DFT results

Within DFT-r2SCAN, monoclinic Zn2Hg4TeSSe4 (space group Cm, no. 8) (2 + 2 superlattice) is found to have a calculated density of 7.096 g/cc, a mean distance to the closest neighbouring atom of 2.511 Å, an a-axis lattice constant of 7.392 Å, a b-axis length of 12.75 Å, a lattice constant c of 13.98 Å and a lattice parameter β (conventional cell) of 90.16 °.
Within DFT-r2SCAN, Pb2GeS3 (space group Amm2) is found to have a calculated density of 6.615 g/cc, a mean distance to the closest neighbouring atom of 2.585 Å, an a-axis lattice constant of 12.44 Å, a b-axis length of 4.061 Å, a lattice constant c of 11.59 Å and a mean radius of the first coordination shell around the germanium site of 2.316 Å.
Within r2SCAN+U, orthorhombic Ca2WO5 (space group Pna21, no. 33) is found to have a calculated density of 5.62 g/cc and a decomposition energy (negative if stable) of 46 meV atom⁻¹.
tetragonal Pt3Sb (space group I4/mmm, no. 139) was studied in DFT-r2SCAN, where its calculated density equals 17.5 g/cc.
Within DFT-r2SCAN, Sc4ZrO (space group C2/m) is found to have a calculated density of 4.01 g/cc, a decomposition energy (negative if stable) of 73 meV atom⁻¹, a cohesive energy per atom of 5.11 eV per atom and a N(EF) of 1.06 per eV per atom.
Within r2SCAN+rVV10, rhombohedral AlP3O6F6 (space group R-3c, no. 167) is found to have a calculated density of 2.18 g/cc, a decomposition energy (negative if stable) of -21 meV atom⁻¹ and a cohesive energy per atom of 5.12 eV per atom.
tetragonal Ta2VPd12 (space group I4/m, no. 87) was studied in DFT-r2SCAN, where its calculated density equals 12.46 g/cc, its mean distance to the closest neighbouring atom equals 2.730 Å, its a-axis lattice constant equals 6.256 Å, its lattice constant c equals 11.51 Å and its ⟨d⟩ from the Ta site to its 12 NNs equals 2.767 Å.
Within r2SCAN+rVV10, amorphous hafnium zirconium oxynitride (Hf0.58Zr0.42O1.106N0.596) (remark: a learned potential made the glass) is found to have a mass density (ρ) of 8.156 g/cc, a Young's modulus of 158.430 GPa, an average cation coordination number of 6.126, an average bond length d_avg of 2.139 Å and an E_form of -2.961 eV per atom.